DFT results

With MACE-MPA-0+D3(BJ) (machine-learned potential), we obtain for a sheet of 3R-MoSSe (R3m) (5 layers) an energy of cleavage of 0.58 J/m^2. With SevenNet-l3i5+D3(BJ) (machine-learned potential), we obtain for a 2D slab of ordered GaSe<sub>0.5</sub>S<sub>0.5</sub> (P3m1) (3-layer-thick film) an energy of cleavage of 0.31 J/m^2. Calculations on a 2D slab of 3R-molybdenum(IV) sulfide (4-layer-thick film) with LDA yield an energy of cleavage of 0.21 J/m^2. With r²SCAN+D3(BJ), we obtain for a sheet of SiS2 (P42/nmc) (4 layers) an energy of cleavage of 0.31 J/m^2. Calculations on a sheet of 3R-MoTe2 (R3m) (3 layers) with LDA yield an energy of cleavage of 0.24 J/m^2. With PET-OMat-S+D3(BJ) (machine-learned potential), we obtain for a 2D slab of MnReS<sub>4</sub> (P-1) (1L nanosheet) an energy of cleavage of 0.46 J/m^2. Calculations on a sheet of Bi3SbTe6 (Cm) (2 layers) with SevenNet-0+D3(BJ) (machine-learned potential) yield an energy of cleavage of 0.43 J/m^2. With rev-vdW-DF2, we obtain for a 2D slab of carbon (R-3m) (3-layer-thick film) an energy of cleavage of 0.35 J/m^2.